First-principles data

Formula  Space group  Functional  Conventional cell volume [Å³]  Number of atoms in the cell
TaMo₂ReS₈  Pmm2  PET-MAD-S 1.6+D3(BJ) (machine-learned potential)  216.5  12